{"formula": "MgZn2WN4", "sg": "I-42m", "case": "at 300 K", "xc": "r²SCAN", "lattice thermal conductivity [W/(m K)]": 38, "isotopically pure lattice thermal conductivity [W/(m K)]": 40, "lattice thermal conductivity in 100 nm grains [W/(m K)]": 13, "lattice thermal diffusivity [mm²/s]": 16, "isochoric heat capacity [MJ/(m³ K)]": 2.47, "heat capacity weighted anharmonic linewidth percent of frequency": 0.90}
{"formula": "Ba2Cu2ZrSe5", "sg": "C2/m", "case": "at 300 K", "xc": "r²SCAN+rVV10", "lattice thermal conductivity [W/(m K)]": 1.6, "isotopically pure lattice thermal conductivity [W/(m K)]": 1.6, "lattice thermal conductivity in 100 nm grains [W/(m K)]": 1.3, "lattice thermal diffusivity [mm²/s]": 0.99, "isochoric heat capacity [MJ/(m³ K)]": 1.62, "heat capacity weighted anharmonic linewidth percent of frequency": 3.9}
{"formula": "Ba4ZrAs4", "sg": "P42/nmc", "case": "at 600 K", "xc": "r²SCAN+rVV10", "lattice thermal conductivity [W/(m K)]": 0.72, "isotopically pure lattice thermal conductivity [W/(m K)]": 0.72, "lattice thermal conductivity in 100 nm grains [W/(m K)]": 0.60, "lattice thermal diffusivity [mm²/s]": 0.62, "isochoric heat capacity [MJ/(m³ K)]": 1.17, "heat capacity weighted anharmonic linewidth percent of frequency": 4.8}
{"formula": "Sr4LaO(BO3)3", "sg": "Cm", "case": "at 300 K", "xc": "r²SCAN", "lattice thermal conductivity (a) [W/(m K)]": 1.1, "lattice thermal conductivity (b) [W/(m K)]": 1.2, "lattice thermal conductivity (c) [W/(m K)]": 1.6}
{"formula": "Zr2Pt2AlSb", "sg": "I-42d", "case": "at 600 K", "xc": "r²SCAN", "lattice thermal conductivity (a) [W/(m K)]": 6.0, "lattice thermal conductivity (b) [W/(m K)]": 6.0, "lattice thermal conductivity (c) [W/(m K)]": 5.9}
{"formula": "Yb(SeO3)Cl", "sg": "Pnma", "case": "at 300 K", "xc": "r²SCAN", "lattice thermal conductivity (a) [W/(m K)]": 0.95, "lattice thermal conductivity (b) [W/(m K)]": 2.6, "lattice thermal conductivity (c) [W/(m K)]": 1.7}
{"formula": "YAsS3", "sg": "Ama2", "case": "at 300 K", "xc": "r²SCAN+rVV10", "lattice thermal conductivity [W/(m K)]": 1.3, "isotopically pure lattice thermal conductivity [W/(m K)]": 1.3, "lattice thermal conductivity in 100 nm grains [W/(m K)]": 1.0, "lattice thermal diffusivity [mm²/s]": 0.89, "isochoric heat capacity [MJ/(m³ K)]": 1.41, "heat capacity weighted anharmonic linewidth percent of frequency": 3.5}
{"formula": "CoMnAlO4", "sg": "P4122", "case": "at 600 K", "xc": "r²SCAN+U", "lattice thermal conductivity (a) [W/(m K)]": 7.6, "lattice thermal conductivity (b) [W/(m K)]": 7.6, "lattice thermal conductivity (c) [W/(m K)]": 6.7}
{"formula": "BaSrBi2O6", "sg": "P21", "case": "at 300 K", "xc": "r²SCAN", "lattice thermal conductivity (a) [W/(m K)]": 1.6, "lattice thermal conductivity (b) [W/(m K)]": 1.6, "lattice thermal conductivity (c) [W/(m K)]": 1.4}
{"formula": "RuAl2", "sg": "Fddd", "case": "at 600 K", "xc": "r²SCAN", "lattice thermal conductivity [W/(m K)]": 8.5, "isotopically pure lattice thermal conductivity [W/(m K)]": 8.7, "lattice thermal conductivity in 100 nm grains [W/(m K)]": 6.7, "lattice thermal diffusivity [mm²/s]": 3.0, "isochoric heat capacity [MJ/(m³ K)]": 2.89, "heat capacity weighted anharmonic linewidth percent of frequency": 1.6}
{"formula": "GdCuO2", "sg": "P63/mmc", "case": "at 300 K", "xc": "r²SCAN", "lattice thermal conductivity [W/(m K)]": 16, "isotopically pure lattice thermal conductivity [W/(m K)]": 17, "lattice thermal conductivity in 100 nm grains [W/(m K)]": 7.2, "lattice thermal diffusivity [mm²/s]": 7.6, "isochoric heat capacity [MJ/(m³ K)]": 2.14, "heat capacity weighted anharmonic linewidth percent of frequency": 2.5}
{"formula": "orthorhombic Y2TiO5", "sg": "Pnma", "case": "at 300 K", "xc": "r²SCAN", "lattice thermal conductivity [W/(m K)]": 7.9, "isotopically pure lattice thermal conductivity [W/(m K)]": 7.9, "lattice thermal conductivity in 100 nm grains [W/(m K)]": 4.7, "lattice thermal diffusivity [mm²/s]": 3.3, "isochoric heat capacity [MJ/(m³ K)]": 2.38, "heat capacity weighted anharmonic linewidth percent of frequency": 2.0}